Simulation summary

r2SCAN meta-GGA predicts that NaLaGa4S8 (Fddd) has a calculated band gap E$_{g}$ of 2.57 eV. r2SCAN+rVV10 shifted to the HSE06 gap gives PdLaBr (P-3m1, No. 164) a static refractive index n(0) of 3.74, a high-frequency dielectric constant of 14.0, a refractive index at 589 nm of 1.93, a birefringence Δn at long wavelengths of 0.972, a refractive-index anisotropy at 589 nm of 0.351 and a direct optical absorption onset E$_{onset}$ at 1 μm⁻¹ of 1.10 eV. r2SCAN meta-GGA predicts that Nd$_{3}$WO$_{9}$B (P6$_{3}$, No. 173) (remark: 4f levels left out) has an energy above hull (E$_{hull}$) of 0.0 meV atom⁻¹, a volumetric mass density of 7.05 g/cc and a ΔE$_{f}$ with SOC of -3.257 eV per atom. phonons alone in PBEsol, at 300 K gives Ni6Si2B (P-62m) an electron mean free path at 300 K of 5.3 nm. r2SCAN+rVV10 gives C$_{11}$H$_{11}$N$_{3}$O$_{2}$S (P-1, No. 2) a S-site V$_{zz}$ of 5.93 ×10²¹ V/m², a S quadrupolar asymmetry parameter η$_{Q}$ of 0.02, a magnitude of the S quadrupole coupling constant of 9.95 MHz and a highest zero-field quadrupole resonance frequency of the S nuclei of 4.98 MHz. r2SCAN meta-GGA gives Sc2MgHfN (P4/mmm) a plasma frequency of 3.15 eV, an RMS Fermi velocity of 4.14 ×10⁵ m/s, a resistivity–mean free path product (ρλ) of 20.6 ×10⁻¹⁶ Ω m², a min. plasma freq. of 2.95 eV, a ħω_p (max) of 3.51 eV and a ρ$_{0λ}$ along the best axis of 16.4 ×10⁻¹⁶ Ω m². r2SCAN+rVV10 gives SnZnSrSe$_{4}$ (Ama2, No. 40) a mean atomic volume of 28.0 A^3/atom. HSE06 + spin-orbit coupling gives CB electrons in TaLiO$_{3}$ (Cmcm, No. 63) a maximum PF/τ at 300 K with a Seebeck coefficient of at least 100 μV/K in magnitude of 7.4 ×10¹⁰ W/(m K² s). r2SCAN meta-GGA gives the Mössbauer signal from 193Ir nuclei in IrNi$_{4}$Ca (Cmmm, No. 65) a chemical isomer shift of Ir relative to iridium metal of 1.64 mm/s. v2-sregTM predicts that Cd$_{4}$SbAsBr$_{2}$ (I-4, No. 82) has a harmonic mean of the directional hole effective masses of 0.896 m_e. r2SCAN meta-GGA predicts that CoMnAs (P4/nmm, No. 129) has a net magnetic moment μ of 0.00 Bohr magnetons per atom. r2SCAN+rVV10 gives Cs3Hg2Br7 (Cmmm) an effective mass of electrons of 0.28 m_e. r2SCAN meta-GGA predicts that AgIrMg$_{4}$La$_{2}$ (Amm2, No. 38) has an elastic constant C$_{11}$ of 72.8 GPa, an elastic constant C$_{12}$ of 55.7 GPa, an elastic constant C$_{13}$ of 30.2 GPa, an elastic constant C$_{22}$ of 66.9 GPa, an elastic constant C$_{23}$ of 49.1 GPa and an elastic constant C$_{33}$ of 99.5 GPa. r2SCAN meta-GGA gives Cs$_{2}$Al$_{2}$O$_{9}$P$_{2}$ (P-1, No. 2) a heat capacity per unit mass at constant volume and 298 K of 0.476 J/g·K. r2SCAN meta-GGA predicts that BaGaPO (P3m1) has a Ba c-axis RMS displacement at 298 K of 0.138 Å, a Ba RMS displacement ⊥ c at 298 K of 0.100 Å, a Ga c-axis RMS displacement at 298 K of 0.090 Å, a Ga RMS displacement ⊥ c at 298 K of 0.096 Å, a P c-axis RMS displacement at 298 K of 0.104 Å and a P RMS displacement ⊥ c at 298 K of 0.087 Å. r2SCAN+rVV10 predicts that NiTe$_{2}$(0001) covered by Na(111) has an interfacial work of separation of 1.07 J/m², a shortest interfacial contact distance of 3.06 Å and a V$_{CPD}$ of -2.03 eV. r2SCAN+U predicts that Ba3Cr2O8 (C2) has a Cr-site V$_{zz}$ of 8.50 ×10²¹ V/m², a Cr quadrupolar asymmetry parameter η$_{Q}$ of 0.43, a magnitude of the Cr quadrupole coupling constant of 30.8 MHz and a highest zero-field quadrupole resonance frequency of the Cr nuclei of 15.9 MHz. r2SCAN+rVV10 predicts that TaRb$_{2}$Br$_{6}$ (Fm-3m, No. 225) has an elastic constant C$_{11}$ of 19.8 GPa, an elastic constant C$_{12}$ of 16.7 GPa and an elastic constant C$_{44}$ of 12.4 GPa. r2SCAN meta-GGA predicts that Co$_{0.57}$Ta$_{0.18}$P$_{0.25}$ glass (remark: a learned potential made the glass) has an isochoric specific heat capacity from harmonic phonons at 100 K of 0.171 J/g·K, an isochoric specific heat capacity from harmonic phonons at 150 K of 0.233 J/g·K, an isochoric specific heat capacity from harmonic phonons at 200 K of 0.269 J/g·K, an isochoric specific heat capacity from harmonic phonons at 250 K of 0.290 J/g·K, an isochoric specific heat capacity from harmonic phonons at 300 K of 0.302 J/g·K and an isochoric specific heat capacity from harmonic phonons at 400 K of 0.317 J/g·K. r2SCAN+rVV10 predicts that C$_{12}$H$_{8}$CdN$_{2}$O$_{4}$S (P-42$_{1}$m, No. 113) has a S-site V$_{zz}$ of 0.60 ×10²¹ V/m², a S quadrupolar asymmetry parameter η$_{Q}$ of 0.00, a magnitude of the S quadrupole coupling constant of 1.01 MHz and a highest zero-field quadrupole resonance frequency of the S nuclei of 0.507 MHz. vdW-DF-cx gives the CuNiPd (110) surface (I4mm, No. 107) (9.4 Å thin film) a vacuum work function of 4.83 eV. r2SCAN meta-GGA predicts that Al$_{5}$Gd$_{3}$O$_{12}$ garnet (remark: without LO-TO splitting) has a highest-frequency Γ mode without LO–TO splitting of 851 cm^-1. DFT-LDA predicts that Ir3AgCu2Al2 (Pmmm) has a formation energy of -0.32 eV per atom. SevenNet-l3i5 (machine-learned potential) predicts that La2Ni4PdSi3 (P-4m2) has a bulk elastic modulus of 120 GPa.